First-principles data

Task: estimate the r2SCAN+rVV10 result for K₄Sc₃UTe₈ (R3̄m, rhombohedral).
Answer: K 3p electron count per atom (filled states) 6.0, mean energy of the filled potassium 3p states measured from the valence band edge -15.11 eV, Sc 3d electron count per atom (filled states) 1.6, mean energy of the filled scandium 3d states measured from the valence band edge -3.00 eV, U 6d electron count per atom (filled states) 2.1 and U 5f electron count per atom (filled states) 3.2

Q: What does DFT-r2SCAN give for Y2Pt9Bi (P4/mmm)?
A: The Bi 6p electron count per atom (filled states) is 2.9 and the bismuth 6p band centre (filled states only, Fermi level at zero) is -5.51 eV.

Q: What does DFT-r2SCAN give for La2Ir3Al (R-3m)?
A: The Al 3p electron count per atom (filled states) is 2.1 and the aluminum 3p band centre (filled states only, Fermi level at zero) is -3.39 eV.

Q: What does DFT-r2SCAN give for La₂Pt₄In₅ (Fmmm, orthorhombic)?
A: The La 5d electron count per atom (filled states) is 2.0, the lanthanum 5d band centre (filled states only, Fermi level at zero) is -2.34 eV, the La 4f electron count per atom (filled states) is 0.2, the lanthanum 4f band centre (filled states only, Fermi level at zero) is -1.80 eV, the Pt 5d electron count per atom (filled states) is 9.0 and the platinum 5d band centre (filled states only, Fermi level at zero) is -3.09 eV.

Q: What does DFT-r2SCAN give for Ag5In2Ga2 (C2/m)?
A: The Ag 4d electron count per atom (filled states) is 9.8, the silver 4d band centre (filled states only, Fermi level at zero) is -5.17 eV, the In 5s electron count per atom (filled states) is 1.3, the indium 5s band centre (filled states only, Fermi level at zero) is -5.31 eV, the In 5p electron count per atom (filled states) is 2.2 and the indium 5p band centre (filled states only, Fermi level at zero) is -3.34 eV.

Task: estimate the DFT-r2SCAN result for ScRh₅Ga₄ (P4/mmm, tetragonal).
Answer: Sc 3d electron count per atom (filled states) 1.8, scandium 3d band centre (filled states only, Fermi level at zero) -3.08 eV, Rh 4d electron count per atom (filled states) 8.4, rhodium 4d band centre (filled states only, Fermi level at zero) -3.19 eV, Ga 4s electron count per atom (filled states) 1.0 and gallium 4s band centre (filled states only, Fermi level at zero) -8.13 eV

Task: estimate the r2SCAN+U result for NaMoSiO₅ (C2/c, monoclinic).
Answer: Mo 4d electron count per atom (filled states) 3.4, mean energy of the filled molybdenum 4d states measured from the valence band edge -5.17 eV, Si 3p electron count per atom (filled states) 0.9, mean energy of the filled silicon 3p states measured from the valence band edge -5.63 eV, O 2p electron count per atom (filled states) 5.0 and mean energy of the filled oxygen 2p states measured from the valence band edge -4.14 eV

Q: What does DFT-r2SCAN give for Mg4RhAg3 (P4/mmm)?
A: The Rh 4d electron count per atom (filled states) is 8.9, the rhodium 4d band centre (filled states only, Fermi level at zero) is -2.02 eV, the Ag 4d electron count per atom (filled states) is 9.9 and the silver 4d band centre (filled states only, Fermi level at zero) is -5.37 eV.

Q: What does DFT-r2SCAN give for ScMgIr₄Ga₂ (P4/mmm, tetragonal)?
A: The Ga 4p electron count per atom (filled states) is 2.4 and the gallium 4p band centre (filled states only, Fermi level at zero) is -4.16 eV.

Q: What does DFT-r2SCAN give for ScZrNiZn (F-43m)?
A: The Zn 3d electron count per atom (filled states) is 9.9 and the zinc 3d band centre (filled states only, Fermi level at zero) is -7.48 eV.

Q: What does DFT-r2SCAN give for CoTeSe2 (C2/m)?
A: The Se 4p electron count per atom (filled states) is 4.4 and the selenium 4p band centre (filled states only, Fermi level at zero) is -4.03 eV.

Task: estimate the DFT-r2SCAN result for U₂Ni₃PtSi₄ (P4̄m2, tetragonal).
Answer: Pt 5d electron count per atom (filled states) 8.8, platinum 5d band centre (filled states only, Fermi level at zero) -4.63 eV, Si 3p electron count per atom (filled states) 2.8 and silicon 3p band centre (filled states only, Fermi level at zero) -3.77 eV

Task: estimate the DFT-r2SCAN result for Ti₄CuN₂ (Cmcm, orthorhombic).
Answer: Ti 3d electron count per atom (filled states) 2.8, titanium 3d band centre (filled states only, Fermi level at zero) -2.28 eV, Cu 3d electron count per atom (filled states) 9.6, copper 3d band centre (filled states only, Fermi level at zero) -3.68 eV, N 2p electron count per atom (filled states) 4.2 and nitrogen 2p band centre (filled states only, Fermi level at zero) -5.17 eV

Q: What does DFT-r2SCAN give for CaSc2Ga6 (Immm)?
A: The Sc 3d electron count per atom (filled states) is 1.9, the scandium 3d band centre (filled states only, Fermi level at zero) is -1.95 eV, the Ga 4s electron count per atom (filled states) is 1.1, the gallium 4s band centre (filled states only, Fermi level at zero) is -6.92 eV, the Ga 4p electron count per atom (filled states) is 2.4 and the gallium 4p band centre (filled states only, Fermi level at zero) is -2.95 eV.

Task: estimate the DFT-r2SCAN result for C15 CaAl₂.
Answer: Al 3p electron count per atom (filled states) 2.6 and aluminum 3p band centre (filled states only, Fermi level at zero) -2.78 eV

Q: What does r2SCAN+U give for NiCr5O9 (P-3)?
A: The Ni 3d electron count per atom (filled states) is 8.2, the mean energy of the filled nickel 3d states measured from the valence band edge is -3.20 eV, the Cr 3d electron count per atom (filled states) is 4.1, the mean energy of the filled chromium 3d states measured from the valence band edge is -2.57 eV, the O 2p electron count per atom (filled states) is 5.0 and the mean energy of the filled oxygen 2p states measured from the valence band edge is -3.84 eV.

Q: What does DFT-r2SCAN give for Cu₆TiGeS₈ (F4̄3m, cubic)?
A: The Cu 3d electron count per atom (filled states) is 9.6, the copper 3d band centre (filled states only, Fermi level at zero) is -2.22 eV, the Ti 3d electron count per atom (filled states) is 2.6, the titanium 3d band centre (filled states only, Fermi level at zero) is -2.59 eV, the Ge 4s electron count per atom (filled states) is 1.3 and the germanium 4s band centre (filled states only, Fermi level at zero) is -10.46 eV.

Task: estimate the DFT-r2SCAN result for Sr₂Pt₄Zn₃Ga (P4̄m2, tetragonal).
Answer: Ga 4p electron count per atom (filled states) 2.5 and gallium 4p band centre (filled states only, Fermi level at zero) -3.52 eV

Q: What does DFT-r2SCAN give for Sc2CoIr5B2 (P4/mbm)?
A: The B 2p electron count per atom (filled states) is 2.6 and the boron 2p band centre (filled states only, Fermi level at zero) is -5.39 eV.

Q: What does r2SCAN+rVV10 give for C₈H₂₁NO₄S (P1̄, triclinic)?
A: The C 2p electron count per atom (filled states) is 3.2, the mean energy of the filled carbon 2p states measured from the valence band edge is -3.51 eV, the H 1s electron count per atom (filled states) is 0.7, the mean energy of the filled hydrogen 1s states measured from the valence band edge is -4.68 eV, the O 2p electron count per atom (filled states) is 4.9 and the mean energy of the filled oxygen 2p states measured from the valence band edge is -2.71 eV.

Q: What does DFT-r2SCAN give for In₃SeS₃ (I4̄3m, cubic)?
A: The In 5s electron count per atom (filled states) is 1.1, the indium 5s band centre (filled states only, Fermi level at zero) is -6.15 eV, the In 5p electron count per atom (filled states) is 1.5, the Se 4p electron count per atom (filled states) is 4.4, the selenium 4p band centre (filled states only, Fermi level at zero) is -3.29 eV and the S 3p electron count per atom (filled states) is 4.6.

Task: estimate the DFT-r2SCAN result for Y₂ScAg (Imm2, orthorhombic).
Answer: Y 4d electron count per atom (filled states) 2.2, yttrium 4d band centre (filled states only, Fermi level at zero) -1.12 eV, Sc 3d electron count per atom (filled states) 1.8, scandium 3d band centre (filled states only, Fermi level at zero) -0.86 eV and Ag 4d electron count per atom (filled states) 9.7

Task: estimate the r2SCAN+rVV10 result for GaCr3VTe8 (R3m).
Answer: Ga 4s electron count per atom (filled states) 1.2, gallium 4s band centre (filled states only, Fermi level at zero) -7.60 eV, Ga 4p electron count per atom (filled states) 1.9, Cr 3d electron count per atom (filled states) 4.9, chromium 3d band centre (filled states only, Fermi level at zero) -2.33 eV and V 3d electron count per atom (filled states) 3.8

Q: What does DFT-r2SCAN give for Ag₃NbS₄ (Pmn2₁, orthorhombic)?
A: The Ag 4d electron count per atom (filled states) is 9.8, the mean energy of the filled silver 4d states measured from the valence band edge is -3.27 eV, the Nb 4d electron count per atom (filled states) is 3.8, the S 3p electron count per atom (filled states) is 4.7 and the mean energy of the filled sulfur 3p states measured from the valence band edge is -3.09 eV.

Q: What does DFT-r2SCAN give for HfTi₄Nb₂ (R3̄m, rhombohedral)?
A: The Hf 5d electron count per atom (filled states) is 3.2, the hafnium 5d band centre (filled states only, Fermi level at zero) is -1.35 eV, the Ti 3d electron count per atom (filled states) is 2.8, the titanium 3d band centre (filled states only, Fermi level at zero) is -1.12 eV, the Nb 4d electron count per atom (filled states) is 4.5 and the niobium 4d band centre (filled states only, Fermi level at zero) is -1.52 eV.

Q: What does r2SCAN+U give for chromous oxide (Cccm, orthorhombic)?
A: The Cr 3d electron count per atom (filled states) is 4.4, the mean energy of the filled chromium 3d states measured from the valence band edge is -1.78 eV, the O 2p electron count per atom (filled states) is 5.1 and the mean energy of the filled oxygen 2p states measured from the valence band edge is -4.64 eV.

Task: estimate the r2SCAN+rVV10 result for PuBrCl3 (Cmcm).
Answer: Pu 6d electron count per atom (filled states) 2.1, Pu 5f electron count per atom (filled states) 5.0, mean energy of the filled plutonium 5f states measured from the valence band edge -1.13 eV, Br 4p electron count per atom (filled states) 5.2, mean energy of the filled bromine 4p states measured from the valence band edge -1.05 eV and Cl 3p electron count per atom (filled states) 5.2

Task: estimate the DFT-r2SCAN result for Zr₅Ga₂Si₂ (Cmce, orthorhombic).
Answer: Zr 4d electron count per atom (filled states) 3.1, zirconium 4d band centre (filled states only, Fermi level at zero) -1.83 eV, Ga 4s electron count per atom (filled states) 1.2, gallium 4s band centre (filled states only, Fermi level at zero) -6.38 eV, Ga 4p electron count per atom (filled states) 2.4 and gallium 4p band centre (filled states only, Fermi level at zero) -1.89 eV

Task: estimate the r2SCAN+rVV10 result for Tl₂PbTe₂ (R3̄m, rhombohedral).
Answer: Te 5s electron count per atom (filled states) 1.7, mean energy of the filled tellurium 5s states measured from the valence band edge -11.07 eV, Te 5p electron count per atom (filled states) 4.4 and mean energy of the filled tellurium 5p states measured from the valence band edge -2.36 eV

Task: estimate the DFT-r2SCAN result for Al₂AmS₄ (Cccm, orthorhombic).
Answer: Al 3p electron count per atom (filled states) 1.6, Am 6d electron count per atom (filled states) 1.4, Am 5f electron count per atom (filled states) 7.0, mean energy of the filled americium 5f states measured from the valence band edge -0.15 eV, S 3p electron count per atom (filled states) 4.7 and mean energy of the filled sulfur 3p states measured from the valence band edge -4.50 eV

Q: What does DFT-r2SCAN give for Ag6Au3In2 (C2/m)?
A: The Ag 4d electron count per atom (filled states) is 9.8, the silver 4d band centre (filled states only, Fermi level at zero) is -4.94 eV, the Au 5d electron count per atom (filled states) is 9.7, the gold 5d band centre (filled states only, Fermi level at zero) is -4.63 eV, the In 5s electron count per atom (filled states) is 1.4 and the indium 5s band centre (filled states only, Fermi level at zero) is -6.04 eV.

Q: What does DFT-r2SCAN give for Y2CuGe2 (C2/m)?
A: The Y 4d electron count per atom (filled states) is 2.1, the yttrium 4d band centre (filled states only, Fermi level at zero) is -2.41 eV, the Cu 3d electron count per atom (filled states) is 9.7, the copper 3d band centre (filled states only, Fermi level at zero) is -3.60 eV, the Ge 4s electron count per atom (filled states) is 1.4 and the germanium 4s band centre (filled states only, Fermi level at zero) is -9.00 eV.